DFT results

crystal; space group; method; plasma energy ħω_p [eV]; rms Fermi velocity ⟨v_F²⟩^(1/2) [×10⁵ m/s]; ρ·λ [×10⁻¹⁶ Ω m²]; lowest Drude plasma frequency [eV]; largest principal plasma frequency [eV]; best-axis ρλ [×10⁻¹⁶ Ω m²]
NbRuTe₄; #31; r2SCAN+rVV10; 1.78; 2.56; 45.0; 1.01; 2.70; 20.8
OsPr₃; #62; DFT (r2SCAN); 1.97; 2.23; 31.2; 1.75; 2.26; 24.4
Ir₃Mg₁₃; #167; DFT (r2SCAN); 3.04; 3.68; 21.3; 3.00; 3.13; 19.7
Ti4AlC2; Cmcm; DFT (r2SCAN); 2.48; 2.67; 23.3; 2.03; 2.86; 18.7
CoPRh; #129; DFT (r2SCAN); 2.54; 2.27; 18.4; 2.22; 2.68; 16.0
CuIn₄Zr₅; #123; DFT (r2SCAN); 3.65; 4.35; 17.5; 1.85; 4.27; 13.2
CPbTi₂; #194; DFT (r2SCAN); 4.45; 4.76; 12.8; 2.45; 5.17; 9.54
AlMnTe₄; #10; r2SCAN+rVV10; 2.69; 4.29; 31.0; 1.66; 3.72; 16.8